Computed values

Crystal & Space group & Case & Method & AMSET-calculated hole mobility μ$_{h}$ at 900 K [cm2/V·s] & Hole mobility μ$_{h}$ at 900 K along the second-highest-mobility axis (AMSET) [cm2/V·s] & Relative contribution of polar optical phonons to hole scattering in the pure crystal at 900 K [%] & Inverse hole lifetime due to polar phonons in the impurity-free crystal at 900 K [per ps] & AMSET-calculated mobility at 900 K for a hole concentration of 10¹⁹ cm⁻³ [cm2/V·s] & σ (p = 10¹⁹ cm⁻³, 900 K, AMSET) [S/cm] \\
\hline
PaCoGe & F-43m & temperature: 900, bands: hse06, carriers: holes, doping: 19 & AMSET without the carriers' screening of phonons (r²SCAN's bands fitted to HSE06's, with spin-orbit coupling) & 32 & 32 & 97 & 94.4 & 32 & 185 \\